InSnSb (P3m1, No. 156), interstitial B (B_i) | r2SCAN+rVV10 | binding energy (BE) of one additional B atom -1.76 eV | effective volume of one added boron atom 9.9 Å^3 | net spin moment change of the simulation cell after inserting one boron atom 0.00 Bohr magnetons